* Ni2 Pd1 Sc9 [Immm]: HSE06 hybrid DFT calculated energy gap 0.00 eV
* As1 Ba4 P11 [P1]: DFT (PBEsol) calculated energy gap 1.21 eV
* TaNbCo6 [Pmm2]: HSE06 hybrid DFT calculated energy gap 0.00 eV
* ZnGe(PO4)2 [C2/m]: HSE06 hybrid DFT calculated energy gap 5.14 eV
* SnGeSSe3 [P3m1], +1.6% biaxial strain in the (0001) plane: HSE06+D3 calculated energy gap 0.69 eV
* Mo2 O11 Ta2 [R-3m]: GW (G0W0 from r2SCAN) calculated energy gap 4.56 eV
* HgTe [P3221]: sX-LDA calculated energy gap 0.88 eV [observed: HgTe (phase not stated): band gap 0.0 eV (zero-gap material)]
* Sc3RhIn3Sn2 [P-62m]: TM calculated energy gap 0.00 eV